Calculated properties

γ'-MoC was studied in revTPSS, where its K_0 equals 348 GPa.
Within r2SCAN, orthorhombic BiCu₃Se₄ [Pmn2₁] is found to have a total DOS at the Fermi energy calculated with SOC of 0.73 per eV per atom.
Within r²SCAN with HSE06 band edges, BaSi on AlAs(110) (remark: this method failed its lab check) is found to have an electron injection barrier of 0.85 eV and a hole injection barrier of 1.14 eV.
monoclinic TaNbCr₃Co [P2/m] (superlattice, 1/1 stacking) was studied in r2SCAN (remark: doubtful: it includes the strain energy of another functional's geometry), where its formation energy equals 0.07 eV atom⁻¹.
Within r2SCAN, Ba2Cu2Se3 [C2/m] is found to have a calculated density of 5.92 g/cm³, a formation energy with respect to competing phases of 62 meV/atom and a cohesive energy of 4.15 eV atom⁻¹.
tetragonal MoZn₂Al [P4/mmm] was studied in r2SCAN, where its interband contribution to ε_2 at 3 eV equals 13 and its interband contribution to ε_2 at 5 eV equals 13.
Within r2SCAN, tetragonal Ba₂Au₄GaGe₃ [P4̄m2] is found to have a V/N of 22.7 Å³ per atom.
tetragonal AlNbPt₂ [P4/mmm] was studied in PET-OMAD-S (machine-learned potential), where its V/N equals 15.0 Å³ per atom.
Within HSE06, trigonal Gd₂SnI₂ [P3̄m1] is found to have a calculated minimum vertical gap between the valence and conduction bands of 0.71 eV.
Within r2SCAN, the (10-12) surface of SrAg2S2 [P-3m1] (ending in S over Ag) is found to have an energy of occupied surface states above the valence band maximum of 0.25 eV and a tensile surface stress τ averaged over in-plane directions of 0.2 N/m.
Within r²SCAN+rVV10, orthorhombic RbDy₂Cl₇ [Pnma] is found to have a mean net atomic charge of Rb from Bader analysis of 0.89 e, a mean net atomic charge of Dy from Bader analysis of 2.13 e and a mean net atomic charge of Cl from Bader analysis of -0.73 e.
rhombohedral Y₂(CN₂)₃ [R3̄c] was studied in r2SCAN, where its net spin moment equals 0.00 Bohr magnetons per atom.
Within SCAN+rVV10, cubic RuPdSi₂ [Fm3̄m] is found to have a formation energy of -0.31 eV atom⁻¹.
Within r²SCAN+rVV10, a Ta₃N₅(001)/CdCl₂(0001) stack is found to have a work of separation of 0.326 J/m², a smallest cross-interface atomic separation of 2.92 angstrom and an interface dipole potential of 0.700 eV.
Within r2SCAN, tetragonal Ti₂VCu [P4/mmm] is found to have a G-modulus of 47.6 GPa, a Young's modulus of 127 GPa, a Poisson ratio (ν) of 0.33, a calculated density of 5.77 g/cm³, a bulk modulus of 127 GPa and a Ranganathan–Ostoja-Starzewski anisotropy index of 1.2.
Within r2SCAN, tetragonal VZnAl₂ [P4/mmm] is found to have a G-modulus of 85.5 GPa, a Young's modulus of 203 GPa, a Poisson ratio (ν) of 0.19, a calculated density of 4.90 g/cm³, a bulk modulus of 109 GPa and a Ranganathan–Ostoja-Starzewski anisotropy index of 0.14.